Calculated properties

- trigonal CdAg2Cs3Cl9 (P-3m1, #164): r2SCAN+rVV10 wavelength of the reflectance dip 520 nm, dip reflectance 1 %
- monoclinic HfGe2F8 (C2/m, #12): r2SCAN+rVV10 number of 5d electrons per hafnium atom in filled states 1.4, mean energy of the filled hafnium 5d states measured from the valence band edge -4.83 eV, number of 4s electrons per germanium atom in filled states 1.7, mean energy of the filled germanium 4s states measured from the valence band edge -3.52 eV, number of 4p electrons per germanium atom in filled states 0.9, mean energy of the filled germanium 4p states measured from the valence band edge -3.56 eV
- monoclinic Co2FeVTa2 (C2/m, #12): r2SCAN+rVV10 average volume per atom 12.8 Å^3/atom
- orthorhombic Al11Sr3 (Immm, #71): r²SCAN formation enthalpy -0.20 eV per atom
- KMnCl4 (C2/c): r2SCAN+U+rVV10 mean combined spin moment of each Mn atom and the polarization it induces 4 μB
- triclinic UK4O5 (P-1, #2): r²SCAN number of 2p electrons per oxygen atom in filled states 4.8, mean energy of the filled oxygen 2p states measured from the valence band edge -1.45 eV
- orthorhombic CaSiN2, Si_{i}, at the allowed chemical potentials that minimize its formation energy: r2SCAN with HSE06 band edges formation energy in the -3 charge state with the Fermi level at the valence band maximum 16.74 eV, formation energy in the -4 charge state with the Fermi level at the valence band maximum 21.05 eV
- GeSi3 (P-4m2), As on Ge's site, in the growth that favours it most: r2SCAN with HSE06 band edges formation energy with the Fermi level at midgap 0.33 eV
- hexagonal N (P63/mmc, #194), +3% uniaxial strain parallel to [11-20]: HSE06+D3 lowest optical phonon frequency at Γ (imaginary shown as negative) -45.92 cm^-1
- ZrWCr (Imma): r²SCAN C11 242 GPa, C12 122 GPa, C13 92.3 GPa, C22 328 GPa, C23 134 GPa, C33 197 GPa
- tetragonal ZnBaAsF (P4/nmm, #129), Co_{Zn}: HSE06 transition level ε(0/−) measured from the VBM 1.00 eV, transition level ε(0/−) measured down from the CBM 0.01 eV
- hexagonal AlTa3C2 (P63/mmc, #194), conduction-band electrons: HSE06 with spin–orbit coupling thermopower S with 1e+18 carriers/cm³ at room temperature -19 uV/K, thermopower S with 1e+19 carriers/cm³ at room temperature -23 uV/K, thermopower S with 1e+20 carriers/cm³ at room temperature -43 uV/K, thermopower S with 1e+21 carriers/cm³ at room temperature -41 uV/K
- monoclinic ZnCu2GeTe2S2 (C2, #5): r²SCAN hole effective mass at 25° from the normal to the ab plane 0.70 m₀, b-axis hole mass m_h,b 0.82 m₀, hole effective mass at 25 degrees from the crystallographic a direction 0.95 m₀
- tetragonal HgK3Br5 (I4/mcm, #140): r2SCAN+rVV10 calculated direct band gap with SOC 2.45 eV
- Zn4N (Pm-3m): PET-OMAD-S (machine-learned potential) longitudinal wave speed c_L in a polycrystal 4.266 km s⁻¹, polycrystalline shear wave velocity 1.607 km s⁻¹, Debye temperature (elastic) 226.9 K
- Ba3In2WO9 (P-3m1): r²SCAN magnetization M 0.00 Bohr magnetons per atom
- triclinic RbBrCl3 (P1, #1): r2SCAN+rVV10 [1−10]-direction electron mass 0.26 m₀
- Sr2PdIn3 (Cm): PBEsol electrical resistivity at 300 K 30.6 micro-ohm cm
- monoclinic BiGdSr2O6 (P21/c, #14), T/K = 600: r²SCAN cubic anharmonic force as a percentage of the harmonic force at classical thermal displacements 23, percentage contribution of four-phonon processes to the scattering of heat-carrying phonons 19, wave-like tunneling share of κ_L in percent 31
- monoclinic Sn3Pd7 (C2/m, #12): optB86b-vdW N(E) within ~0.2 eV of E_F 0.406 states/eV per atom
- orthorhombic FeTaSi2 (Immm, #71): r²SCAN maximum spin moment within an atomic sphere 1.18 μB, mean spin-splitting energy over the uppermost 1 eV of the occupied bands 0.040 eV, average spin splitting in the lowest 1 eV of unoccupied states 0.056 eV, min E(other magnetic orders) − min E(altermagnetic orders) -0.5 meV per magnetic atom
- tetragonal ScKSi (P4/nmm, #129): r²SCAN calculated density 2.07 g/cm³, ΔE vs. competing phases 213 meV/atom, cohesive energy of the solid 3.55 eV per atom
- rhombohedral Al2CaAs2 (R-3m, #166), T/K = 600: r²SCAN phonon frequency below which 50% of the heat is carried 87 cm^-1, phonon frequency below which 90% of the heat is carried 143 cm^-1
- monoclinic Al3MgGeN5 (P21, #4), (10-1)-oriented surface: r²SCAN surface energy σ 2.16 J m⁻²
- tetragonal IrRhScSi2 (I-4m2, #119): r²SCAN C11 309 GPa, C12 148 GPa, C13 113 GPa, C33 329 GPa, C44 78.0 GPa, C66 143 GPa
- MgSn5Te6 (C2/m): PBEsol lowest optical phonon frequency at Γ (imaginary shown as negative) 48.10 cm^-1, orientation-averaged phonon thermal conductivity at room temperature 2.142 W/(m K), orientation-averaged phonon thermal conductivity at room temperature for isotopically pure material 2.155 W/(m K)
- LaCuO3 (R-3c): r²SCAN lanthanum electric field gradient (V_zz) 5.31 ×10²¹ V/m², lanthanum electric field gradient (EFG) asymmetry parameter 0.00, magnitude of C_Q(La) 26.5 MHz, La NQR frequency ν_NQR (highest line) 5.67 MHz, copper electric field gradient (V_zz) -0.185 ×10²¹ V/m², copper electric field gradient (EFG) asymmetry parameter 0.00
- monoclinic PdCePbS3 (P21/m, #11): r²SCAN D(E_F) with spin-orbit interaction 0.45 per eV per atom
- triclinic Cu11Y6O24 (P-1, #2): HSE06 calculated energy band gap 1.17 eV
- rhombohedral ZnCdSeS (R3m, #160): r2SCAN with spin–orbit coupling (remark: The undoped crystal's own electrons and holes change the coefficient by 10 μV/K or more up to 10¹⁸ per cm³ at 900 K, and the second set's often at heavier doping and lower temperature too. Those values hang on the gap, and on giving electrons and holes the same relaxation time. r2SCAN usually makes a gap too narrow. HSE06 gives these bands a gap of 1.49 eV) intrinsic electrical conductivity in the a direction divided by the relaxation time at 600 K 0.00023 ×10¹⁸ per Ω m s, intrinsic electrical conductivity in the a direction divided by the relaxation time at 900 K 0.011 ×10¹⁸ per Ω m s, intrinsic electrical conductivity in the c direction divided by the relaxation time at 600 K 0.00017 ×10¹⁸ per Ω m s, intrinsic electrical conductivity in the c direction divided by the relaxation time at 900 K 0.0086 ×10¹⁸ per Ω m s
- Y6In2C (Fm-3m), (111) surface, 22.4 Å film: r²SCAN calculated energy band gap 0.00 eV
- rock-salt NbN(100) grown on monoclinic TaAs2(20-1): r2SCAN+rVV10 work of separation (WoS) 1.69 J m⁻², shortest film–substrate distance 2.55 Å, work function difference (NbN minus TaAs2) -1.95 eV